Computed values

compound; space group; system; functional; result
Co2GaPb; Fm-3m, #225; (110)-oriented surface, slab: large; BEEF-vdW, on RPBE's structures; O adsorption energy (BEEF-vdW) -0.39 eV
MnRhPtGa; I-4m2, #119; -; DFT-r2SCAN; "shortest Mn–Pt bond length 2.66 Å; shortest Mn–Rh bond length 2.66 Å; shortest Rh–Ga bond length 2.66 Å"
ErS/6H-SiC(000-1); -; -; DFT-r2SCAN; interfacial energy γ 1.43 J/m2
ZrMo2O8; P-31c; -; r²SCAN+rVV10; calculated smallest direct gap 3.57 eV
KFe2(HSeO3)(SeO3)3; P2, #3; -; DFT-HSE06; calculated smallest direct gap 3.45 eV
Mg2SnGeN4; Pmn21, #31; -; DFT-HSE06; "ε_inf 4.87; refraction index 2.21; n_max − n_min 0.139; normal-incidence reflectance below the band gap 0.142; high-frequency polarizability α∞ 13.7 Å³ per formula unit"
W3Se2Te4; P3m1, #156; +0.8% uniaxial strain along [1-100]; DFT (LDA); direction-averaged hole mass mh (harmonic mean) 0.644 m0
Mg2ZnMoO6; R3, #146; -; DFT-r2SCAN; bulk modulus 78.1 GPa